Calculated properties

InₓGa₁₋ₓAs (x = 0.5)/InₓGa₁₋ₓAs (x = 0.3125) interface grown on In₀.₂₅Al₀.₇₅As(001) | HSE06 + SOC | valence band step from the second layer to the first layer: 0.0505 eV | calculated bandgap of the first layer: 0.727 eV | calculated bandgap of the second layer: 0.801 eV
AuSc (space group Cmcm) | r2SCAN meta-GGA | plasma energy: 3.66 eV | r.m.s. Fermi speed: 3.46 ×10⁵ m/s | figure of merit ρ0λ: 14.1 ×10⁻¹⁶ Ω m² | smallest intraband plasma frequency: 2.98 eV | maximum plasma energy ħω_p: 4.24 eV | ρλ product along the best axis: 12.5 ×10⁻¹⁶ Ω m²
Cd₄RbP₂Sb (space group R3̄m) | GGA-PBEsol | heat of formation: -0.17 eV/atom
Ni3Zn7 (space group C2/m) | r2SCAN meta-GGA | σ_abs/V for a small spherical nanoparticle in water at λ = 400–700 nm: 16 μm²/μm³ | σ_abs/V for a small spherical nanoparticle in water at λ = 700–1350 nm: 5.6 μm²/μm³